K2OsH5Br (I4mm) by HSE (remark: not the ground state) => magnetic moment 2.00 μB/formula unit
orthorhombic CuZnPt₂Mn₄ (C222) by HSE => magnetic moment 0.16 μB/formula unit
KCrF3 (C2/m) by r²SCAN (remark: other calculations of this phase find no net moment) => magnetic moment 4.0 μB/formula unit
La3BiO6 (R-3) by HSE => magnetic moment 0.00 μB/formula unit